Au3HgPd4 (Im-3m) by PBEsol, harmonic → ω_upper/ω_lower for the first phonon band gap (PBEsol, 1 if none) 1.06, PBEsol zero-point energy 22.0 meV atom⁻¹, vibrational entropy at 298 K (PBEsol) 336.8 J/(mol K), vibrational heat capacity at 298 K from PBEsol harmonic phonon calculations 193.6 J/(mol K)
Au2Si2Y (I4/mmm), element: Au by PBEsol, harmonic → ω_upper/ω_lower for the first phonon band gap (PBEsol, 1 if none) 1.66, PBEsol zero-point energy 32.0 meV atom⁻¹, vibrational entropy at 298 K (PBEsol) 184.0 J/(mol K), PBEsol gold phonon band center 79 cm^-1, mean force constant of Au (PBEsol) 99 N/m, one-dimensional root mean square displacement of gold atoms at 0 K (PBEsol) 0.0362 Å
Ru2SiZn (Fm-3m), element: Zn by PBEsol, harmonic → ω_upper/ω_lower for the first phonon band gap (PBEsol, 1 if none) 1, PBEsol zero-point energy 38.0 meV atom⁻¹, vibrational entropy at 298 K (PBEsol) 113.2 J/(mol K), PBEsol zinc phonon band center 216 cm^-1, mean force constant of Zn (PBEsol) 196 N/m, one-dimensional root mean square displacement of zinc atoms at 0 K (PBEsol) 0.0373 Å
HPd (Fm-3m) by PBEsol, harmonic → ω_upper/ω_lower for the first phonon band gap (PBEsol, 1 if none) 1, PBEsol zero-point energy 44.5 meV atom⁻¹, vibrational entropy at 298 K (PBEsol) 56.4 J/(mol K), vibrational heat capacity at 298 K from PBEsol harmonic phonon calculations 43.6 J/(mol K)
BeLiSb (F-43m), element: Sb by PBEsol, harmonic → ω_upper/ω_lower for the first phonon band gap (PBEsol, 1 if none) 1.71, PBEsol zero-point energy 53.9 meV atom⁻¹, vibrational entropy at 298 K (PBEsol) 69.3 J/(mol K), PBEsol antimony phonon band center 123 cm^-1, mean force constant of Sb (PBEsol) 133 N/m, one-dimensional root mean square displacement of antimony atoms at 0 K (PBEsol) 0.0356 Å
BaCdSi (I41md) by PBEsol, harmonic → ω_upper/ω_lower for the first phonon band gap (PBEsol, 1 if none) 1.65, PBEsol zero-point energy 22.2 meV atom⁻¹, vibrational entropy at 298 K (PBEsol) 129.3 J/(mol K), vibrational heat capacity at 298 K from PBEsol harmonic phonon calculations 72.3 J/(mol K)
delafossite CuO2Rh, element: Cu by PBEsol, harmonic → ω_upper/ω_lower for the first phonon band gap (PBEsol, 1 if none) 1.26, PBEsol zero-point energy 68.7 meV atom⁻¹, vibrational entropy at 298 K (PBEsol) 80.0 J/(mol K), PBEsol copper phonon band center 163 cm^-1, mean force constant of Cu (PBEsol) 171 N/m, one-dimensional root mean square displacement of copper atoms at 0 K (PBEsol) 0.0495 Å
B2CaO6Zr (R-3c) by PBEsol, harmonic → ω_upper/ω_lower for the first phonon band gap (PBEsol, 1 if none) 1.06, PBEsol zero-point energy 93.6 meV atom⁻¹, vibrational entropy at 298 K (PBEsol) 162 J/(mol K), vibrational heat capacity at 298 K from PBEsol harmonic phonon calculations 162 J/(mol K)
rutile O2Sn by PBEsol, harmonic → ω_upper/ω_lower for the first phonon band gap (PBEsol, 1 if none) 1.28, PBEsol zero-point energy 68.5 meV atom⁻¹, vibrational entropy at 298 K (PBEsol) 55.8 J/(mol K); vs observed: standard entropy 49.04 J/(mol K) (298.15 K)
Rb2KTlCl4 (R3m) by PBEsol, harmonic → ω_upper/ω_lower for the first phonon band gap (PBEsol, 1 if none) 1, PBEsol zero-point energy 16.7 meV atom⁻¹, vibrational entropy at 298 K (PBEsol) 390.4 J/(mol K), vibrational heat capacity at 298 K from PBEsol harmonic phonon calculations 196.0 J/(mol K)
AsH2K (C2), element: K by PBEsol, harmonic → ω_upper/ω_lower for the first phonon band gap (PBEsol, 1 if none) 1.96, PBEsol zero-point energy 98.7 meV atom⁻¹, vibrational entropy at 298 K (PBEsol) 120.8 J/(mol K), vibrational heat capacity at 298 K from PBEsol harmonic phonon calculations 71.6 J/(mol K), PBEsol potassium phonon band center 94 cm^-1
BrCsI (I4/mmm) by PBEsol, harmonic → ω_upper/ω_lower for the first phonon band gap (PBEsol, 1 if none) 1.29, PBEsol zero-point energy 11.6 meV atom⁻¹, vibrational entropy at 298 K (PBEsol) 177.6 J/(mol K)
tetragonal C2Y by PBEsol, harmonic → ω_upper/ω_lower for the first phonon band gap (PBEsol, 1 if none) 1.79, PBEsol zero-point energy 80.7 meV atom⁻¹, vibrational entropy at 298 K (PBEsol) 59.7 J/(mol K); vs observed: standard entropy 13 cal/(mol K) (298 K)
RbRhSn3 (P6_3/mmc) by PBEsol, harmonic → ω_upper/ω_lower for the first phonon band gap (PBEsol, 1 if none) 1, PBEsol zero-point energy 20.8 meV atom⁻¹, vibrational entropy at 298 K (PBEsol) 215.5 J/(mol K), vibrational heat capacity at 298 K from PBEsol harmonic phonon calculations 121.5 J/(mol K)
BiLaO6Ra2 (R-3) by PBEsol, harmonic → ω_upper/ω_lower for the first phonon band gap (PBEsol, 1 if none) 1.28, PBEsol zero-point energy 43.6 meV atom⁻¹, vibrational entropy at 298 K (PBEsol) 311 J/(mol K)
K3Rh6Ge2Sb4 (I4/mmm) by PBEsol, harmonic → ω_upper/ω_lower for the first phonon band gap (PBEsol, 1 if none) 1, PBEsol zero-point energy 28.0 meV atom⁻¹, vibrational entropy at 298 K (PBEsol) 555 J/(mol K), vibrational heat capacity at 298 K from PBEsol harmonic phonon calculations 356 J/(mol K)
Cs6OTe2 (Fm-3m), element: Cs by PBEsol, harmonic → ω_upper/ω_lower for the first phonon band gap (PBEsol, 1 if none) 1.15, PBEsol zero-point energy 13.9 meV atom⁻¹, vibrational entropy at 298 K (PBEsol) 507.6 J/(mol K), vibrational heat capacity at 298 K from PBEsol harmonic phonon calculations 220.5 J/(mol K), PBEsol cesium phonon band center 54 cm^-1, one-dimensional root mean square displacement of cesium atoms at 298 K (PBEsol) 0.188 Å
Ge2Pd2Th (I4/mmm), element: Ge by PBEsol, harmonic → ω_upper/ω_lower for the first phonon band gap (PBEsol, 1 if none) 1.16, PBEsol zero-point energy 24.7 meV atom⁻¹, vibrational entropy at 298 K (PBEsol) 200.0 J/(mol K), PBEsol germanium phonon band center 177 cm^-1, mean force constant of Ge (PBEsol) 152 N/m, one-dimensional root mean square displacement of germanium atoms at 0 K (PBEsol) 0.0415 Å
Au2Be (I4/mmm), element: Au by PBEsol, harmonic → ω_upper/ω_lower for the first phonon band gap (PBEsol, 1 if none) 2.26, PBEsol zero-point energy 31.5 meV atom⁻¹, vibrational entropy at 298 K (PBEsol) 113.7 J/(mol K), PBEsol gold phonon band center 87 cm^-1, mean force constant of Au (PBEsol) 105 N/m, one-dimensional root mean square displacement of gold atoms at 0 K (PBEsol) 0.0341 Å
NbSnTa (Cmcm), element: Sn by PBEsol, harmonic → ω_upper/ω_lower for the first phonon band gap (PBEsol, 1 if none) 1, PBEsol zero-point energy 27.7 meV atom⁻¹, vibrational entropy at 298 K (PBEsol) 105.3 J/(mol K), PBEsol tin phonon band center 151 cm^-1, mean force constant of Sn (PBEsol) 174 N/m, one-dimensional root mean square displacement of tin atoms at 0 K (PBEsol) 0.0327 Å
Li7Si2 (P-3m1) by PBEsol, harmonic → ω_upper/ω_lower for the first phonon band gap (PBEsol, 1 if none) 1, PBEsol zero-point energy 53.8 meV atom⁻¹, vibrational entropy at 298 K (PBEsol) 189.0 J/(mol K)
CuNaO2 (Cmcm) by PBEsol, harmonic → ω_upper/ω_lower for the first phonon band gap (PBEsol, 1 if none) 1.32, PBEsol zero-point energy 61.0 meV atom⁻¹, vibrational entropy at 298 K (PBEsol) 89.6 J/(mol K)
TiTaB4 (Immm) by PBEsol, harmonic → ω_upper/ω_lower for the first phonon band gap (PBEsol, 1 if none) 1.26, PBEsol zero-point energy 95.9 meV atom⁻¹, vibrational entropy at 298 K (PBEsol) 70.8 J/(mol K), vibrational heat capacity at 298 K from PBEsol harmonic phonon calculations 91.2 J/(mol K)
LaNi2P2 (I4/mmm) by PBEsol, harmonic → ω_upper/ω_lower for the first phonon band gap (PBEsol, 1 if none) 1.37, PBEsol zero-point energy 37.1 meV atom⁻¹, vibrational entropy at 298 K (PBEsol) 148.0 J/(mol K)
Ru2Si2Y (I4/mmm) by PBEsol, harmonic → ω_upper/ω_lower for the first phonon band gap (PBEsol, 1 if none) 1.39, PBEsol zero-point energy 45.0 meV atom⁻¹, vibrational entropy at 298 K (PBEsol) 130.0 J/(mol K)
OsSbAs (Pmn21) by PBEsol, harmonic → ω_upper/ω_lower for the first phonon band gap (PBEsol, 1 if none) 1.03, PBEsol zero-point energy 32.5 meV atom⁻¹, vibrational entropy at 298 K (PBEsol) 95.1 J/(mol K)
LuCoGeH2 (P-6m2) by PBEsol, harmonic → ω_upper/ω_lower for the first phonon band gap (PBEsol, 1 if none) 1.08, PBEsol zero-point energy 92.0 meV atom⁻¹, vibrational entropy at 298 K (PBEsol) 116.5 J/(mol K), vibrational heat capacity at 298 K from PBEsol harmonic phonon calculations 87.0 J/(mol K)
TlSe-type InSe2Tl, element: Tl by PBEsol, harmonic → ω_upper/ω_lower for the first phonon band gap (PBEsol, 1 if none) 1.22, PBEsol zero-point energy 18.6 meV atom⁻¹, vibrational entropy at 298 K (PBEsol) 198.4 J/(mol K), vibrational heat capacity at 298 K from PBEsol harmonic phonon calculations 97.2 J/(mol K), PBEsol thallium phonon band center 39 cm^-1
Sr2TiNbO5S (P4mm) by PBEsol, harmonic → ω_upper/ω_lower for the first phonon band gap (PBEsol, 1 if none) 1, PBEsol zero-point energy 54.9 meV atom⁻¹, vibrational entropy at 298 K (PBEsol) 229 J/(mol K)
CuPdPtS3 (P-4m2), element: Cu by PBEsol, harmonic → ω_upper/ω_lower for the first phonon band gap (PBEsol, 1 if none) 1.36, PBEsol zero-point energy 43.3 meV atom⁻¹, vibrational entropy at 298 K (PBEsol) 172.2 J/(mol K), vibrational heat capacity at 298 K from PBEsol harmonic phonon calculations 132.0 J/(mol K), PBEsol copper phonon band center 154 cm^-1, one-dimensional root mean square displacement of copper atoms at 298 K (PBEsol) 0.111 Å
HfKLiTe3 (Cmcm) by PBEsol, harmonic → ω_upper/ω_lower for the first phonon band gap (PBEsol, 1 if none) 2.29, PBEsol zero-point energy 25.6 meV atom⁻¹, vibrational entropy at 298 K (PBEsol) 253.2 J/(mol K)
Ac2BaO5Pt (P4/mbm), element: Ba by PBEsol, harmonic → ω_upper/ω_lower for the first phonon band gap (PBEsol, 1 if none) 1.35, PBEsol zero-point energy 45.2 meV atom⁻¹, vibrational entropy at 298 K (PBEsol) 274.5 J/(mol K), PBEsol barium phonon band center 66 cm^-1, mean force constant of Ba (PBEsol) 48 N/m, one-dimensional root mean square displacement of barium atoms at 0 K (PBEsol) 0.0468 Å